DFT results

We ran PBEsol+DMFT on a (110)-oriented slab of V2MoMn (thickness ~8 Å, Hf replacing the outermost Mn atoms) and found that its electronic specific heat coefficient C_el/T is 11.424 mJ/(mol K²). We ran PBEsol+DMFT on Cr4BC [#97] (ε_biax = +1.6% in the (001) plane) and found that its electronic specific heat coefficient C_el/T is 15.798 mJ/(mol K²). We ran PBEsol+DMFT on Co2Pt2Ni3 [R-3m] (-3.6% uniaxial strain along [1-100], other dimensions held) and found that its electronic specific heat coefficient C_el/T is 115.50 mJ/(mol K²). We ran PBEsol+DMFT on Ni7Sn [#225] (at 3 GPa) and found that its electronic specific heat coefficient C_el/T is 75.928 mJ/(mol K²). We ran PBEsol+DMFT on NbAu [Cmme] and found that its electronic specific heat coefficient C_el/T is 3.460 mJ/(mol K²). When CoCu5 [#65] is calculated with PBEsol+DMFT, the electronic specific heat coefficient C_el/T is 56.976 mJ/(mol K²). When Hf2MoPd [#225] is calculated with PBEsol+DMFT, the electronic specific heat coefficient C_el/T is 3.600 mJ/(mol K²). When VTe2 [#164] is calculated with PBEsol+DMFT, the electronic specific heat coefficient C_el/T is 21.849 mJ/(mol K²).